DFT results

ScSbO4 in P21212, (011) surface
functional: r²SCAN
surface energy: 1.46 J/m²

Sc4IrGa3 in Pmm2
functional: r²SCAN
states at the Fermi level: 0.63 per eV per atom

TaNbC in Pnma
functional: r²SCAN
states at the Fermi level: 0.19 per eV per atom

cubic TiW (100) [bcc (100)]/cubic GeTe (100) interface
functional: r2SCAN+rVV10 with HSE06 band edges
remark: this method failed a lab check: a barrier's change between two metals on one substrate
electron barrier: 0.42 eV
hole barrier: -0.14 eV

hexagonal Ca₂Mg₃Ir in P6₃/mmc, no. 194
functional: r²SCAN
interband ε2 (3 eV): 6.8
interband ε2 (5 eV): 2.2

Na3H5Se4O16 in P-1, electrons
functional: r2SCAN + spin-orbit coupling
highest power factor over relaxation time (300 K): 3.2 ×10¹⁰ W/(m K² s)
highest power factor over relaxation time (600 K): 8.9 ×10¹⁰ W/(m K² s)
highest power factor over relaxation time (900 K): 15 ×10¹⁰ W/(m K² s)

trigonal Rb₃Ag₂HgF₉ in P-3m1, no. 164
functional: r²SCAN
electrons per atom (filled shells, Rb 4p): 6.0
band centre from the Fermi level (filled shells, Rb 4p): -9.45 eV
electrons per atom (filled shells, Ag 4d): 9.4
band centre from the Fermi level (filled shells, Ag 4d): -2.82 eV
electrons per atom (filled shells, Hg 5d): 9.9
band centre from the Fermi level (filled shells, Hg 5d): -5.18 eV

orthorhombic Sr₃LaCu₄O₈ in Pmc2₁, no. 26
functional: r2SCAN+U
energy above hull: 22 meV/atom
density: 5.86 g/cm³

tetragonal ErPSe₄ in I4₁/acd, no. 142
functional: HSE
remark: 4f levels left out
calculated least direct gap: 2.28 eV

tetragonal ordered Ba₀.₂₅Sr₀.₇₅TiO₃ in I4mm, no. 107, Ti 2p XPS peak, reference: titanium, in space group 194
functional: r²SCAN
binding energy from the valence band top: 455.46 eV
binding energy shift: 1.66 eV
initial state part of the shift: -0.11 eV
screening part of the shift: 1.78 eV

trigonal YFeSbO₆ in P312, no. 149
functional: r2SCAN+U
quadrupole coupling size (Sb): 100 MHz
highest NQR line (Sb): 30.0 MHz
field gradient Vzz (O): -9.19 ×10²¹ V/m²
field gradient's asymmetry (O): 0.62
quadrupole coupling size (O): 5.69 MHz
highest NQR line (O): 1.60 MHz

orthorhombic Mg₃In₂Si₃ in Immm, no. 71
functional: WC
density of states within about 0.2 eV of the Fermi level: 0.363 states/eV per atom

Ba5P4 in Cmce, electrons
functional: HSE06 + spin-orbit coupling
Seebeck coefficient at 600 K (doping 1e+18 per cm³): -762 μV/K
Seebeck coefficient at 600 K (doping 1e+19 per cm³): -564 μV/K
Seebeck coefficient at 600 K (doping 1e+20 per cm³): -365 μV/K
Seebeck coefficient at 600 K (doping 1e+21 per cm³): -166 μV/K

fcc Cu (111) on 4H SiC (10-10)
functional: r2SCAN+rVV10
shortest distance across: 2.06 Å
interface dipole: -0.273 eV

triclinic Zn₂Mn₉O₁₃ in P-1, no. 2
functional: r2SCAN+U
elastic constant (C44): 65.0 GPa
elastic constant (C55): 16.1 GPa
elastic constant (C66): 53.8 GPa
elastic constant (C14): -2.7 GPa
elastic constant (C15): 2.4 GPa
elastic constant (C16): -46.6 GPa

triclinic Mn₂O(PO₄) in P-1, no. 2
functional: HSE
calculated least direct gap: 2.39 eV

amorphous Nb₀.₅₁Bi₀.₄Hf₀.₀₉O₂.₀₅₅
functional: r2SCAN+rVV10
remark: a learned potential made the glass
density: 6.422 g/cm³
Young's modulus: 61.349 GPa
mean coordination of the cations: 5.677
mean bond length: 2.117 Å
formation energy: -2.452 eV/atom

triclinic VS₂Br₂ in P-1, no. 2
functional: r2SCAN+rVV10
volume: 23.3 Å³ per atom

Tl2TcCl4F2 in C2/m
functional: r2SCAN+rVV10
distance to the next valence band of its spin: 0.03 eV

Hf3MoC4 in I4/mmm
functional: PBEsol+DMFT
calculated band gap: 0.00 eV

tetragonal BaLaCrO₄ in I4mm, no. 107
functional: r2SCAN+U and HSE06
remark: signs depend on the cell's orientation
piezoelectric strain coefficient (d15): 14.4 pC/N
piezoelectric strain coefficient (d31): 0.6 pC/N
piezoelectric strain coefficient (d33): -0.3 pC/N

tetragonal Pt₉CuZn₂ in P4/mmm, no. 123, Au_{Zn} defect, x_Au = 25%
functional: r²SCAN
density of states within about 0.4 eV of the Fermi level: 0.785 states/eV per atom

Mg2Cd2TeSe3 in C2, Se vacancy, site 4c at 0.25 0.24 0.26
functional: r2SCAN+rVV10 with HSE06 band edges
remark: further charges may be stable
transition level above valence band (+2/0): 1.23 eV
transition level below conduction band (+2/0): 1.15 eV

Ba5SnTe6 in C2/m, Te on Sn's site
functional: r2SCAN+rVV10 with HSE06 band edges
remark: further charges may be stable
zero phonon line (electron capture at charge -1): 1.25 eV
relaxation energy (electron capture at charge -1): 0.58 eV
mean phonon energy (electron capture at charge -1): 12 meV
lower bound on the Huang Rhys factor (electron capture at charge -1): 48.2
classical barrier to nonradiative capture (electron capture at charge -1): 0.19 eV
emission peak if radiative (electron capture at charge -1): 0.67 eV

MgMoO4 in P-1
functional: r²SCAN
density: 4.68 g/cm³
energy above competing phases: 6 meV/atom
cohesive energy: 5.60 eV/atom

CuNiF6 in R-3
functional: r2SCAN+U
remark: without LO-TO splitting
highest zone-center phonon frequency: 586 cm⁻¹

BaYBr5 in C2/c
functional: r2SCAN+rVV10
hole mass (at 18° from a): 1.8 m_e
hole mass (along b): 9.4 m_e
hole mass (at 18° from the normal to the ab plane): 9.6 m_e

YTi₀.₁₂₅Al₀.₈₇₅O₃ in Pnma, no. 62, chemically disordered alloy
functional: r2SCAN+U
volume: 10.4 Å³ per atom

rhombohedral Ca₂Au₁₅In₂ in R-3m, no. 166
functional: r²SCAN
quadrupole coupling size (In): 191 MHz
highest NQR line (In): 31.9 MHz

rhombohedral Ba₆PtAu₂Zn in R3, no. 146
functional: r²SCAN
plasma frequency: 1.71 eV
rms Fermi velocity: 2.77 ×10⁵ m/s
resistivity times mean free path: 49.1 ×10⁻¹⁶ Ω m²
lowest plasma frequency: 1.59 eV
highest plasma frequency: 1.93 eV
resistivity times mean free path along best axis: 40.4 ×10⁻¹⁶ Ω m²

orthorhombic FeCrO₂Cl₂ in Pmm2, no. 25
functional: HSE
sizes of the largest moments within atomic spheres (Fe): 3.96 μB
sizes of the largest moments within atomic spheres (Cr): 2.47 μB

trigonal Al₆N₅As in P31m, no. 157
functional: GGA-PBEsol
static dielectric constant: 11.5